First-principles data

According to r²SCAN, hexagonal YMg2Ga6 in #191 has an average Y Bader charge of 1.43 e, an average Mg Bader charge of 1.56 e and an average Ga Bader charge of -0.76 e.
At the r2SCAN+rVV10 level, CsAmSe2 in R-3m shows an Am-6d N(E_F) per eV per Am atom of 0.062, an Am-5f N(E_F) per eV per Am atom of 1.87 and a Se-4p N(E_F) per eV per Se atom of 0.31.
At the r2SCAN+rVV10 level, the (100) surface of Bi5Nb3O15 in Pnc2 (remark: from the mean of two faces 0.6 eV apart; the crystal distorts in a learned potential) shows a surface semi-local DFT electron affinity (EA) of 3.51 eV and a surface semilocal ionization energy of 5.22 eV.
According to r²SCAN, La2Ni2Ge in Immm has a shortest Ni–Ge bond length of 2.59 angstrom and a shortest La–Ni bond length of 2.92 angstrom.
At the r²SCAN level, a dilute Nb impurity in ThSi2-type YSi2 in #141 (remark: it replaces Si; with a chemical potential of 0.0 eV for the replaced atom) shows an E_sol relative to the pure solute element of 1.05 eV.
According to r²SCAN, Pt3Sn2Ge2 in C2/m has a ħω_p (intraband, unscreened) of 5.52 eV, a smallest eigenvalue of the unscreened plasma frequency tensor of 4.09 eV, a lowest plasmon excitation energy of 16.87 eV, a LSPR quality factor −ε′/ε″ (λ = 633 nm) of 0.19, a fraction of incident sunlight absorbed by an opaque specimen of 38 % and a luminous transmittance of a 10 nm thick film of 26 %.
According to r2SCAN+rVV10, the Mössbauer signal from 121Sb nuclei in monoclinic C12H14AgF6N6Sb in #15 has a Sb Mössbauer shift δ (w.r.t. InSb) of 9.85 mm/s, a Sb quadrupole interaction eQV_zz of -0.99 mm/s, an EFG tensor eigenvalue V_zz for Sb of 2.25 ×10²¹ V/m² and an EFG asymmetry (Sb) of 0.53.
At the r²SCAN level, monoclinic CoMn2Ti2S8 in #12 shows an electron occupation of the 3d subshell per cobalt atom of 7.7, an occupied Co 3d band center relative to the Fermi level of -1.85 eV, an electron occupation of the 3d subshell per manganese atom of 5.3, an occupied Mn 3d band center relative to the Fermi level of -3.69 eV, an electron occupation of the 3d subshell per titanium atom of 2.6 and an electron occupation of the 3p subshell per sulfur atom of 4.6.
At the r2SCAN+rVV10 level, rhombohedral Tl5BrCl4 in #166 shows a basal-plane hole effective mass of 0.47 mₑ and a m_h* along c of 0.49 mₑ.
At the r²SCAN level, orthorhombic Ca3Pd3Ga8 in #71 shows an electron occupation of the 4d subshell per palladium atom of 9.4, an occupied Pd 4d band center relative to the Fermi level of -3.31 eV, an electron occupation of the 4s subshell per gallium atom of 1.1, an occupied Ga 4s band center relative to the Fermi level of -6.62 eV, an electron occupation of the 4p subshell per gallium atom of 2.4 and an occupied Ga 4p band center relative to the Fermi level of -3.09 eV.
According to r²SCAN, trigonal Mg6Ag10Ga in #162 has an optical reflectivity R at 450 nm of 78 %, an optical reflectivity R at 550 nm of 75 %, an optical reflectivity R at 633 nm of 76 % and an optical reflectivity R at 650 nm of 77 %.
At the r2SCAN+rVV10 level, MoSe2(0001) (P63/mmc) on AlInN2(100) (Pmc21) [wurtzite (11-20)] shows a work of separation of 0.46 J/m^2, a shortest distance across the interface of 3.03 angstrom and a dipole potential step across the interface of -0.14 eV.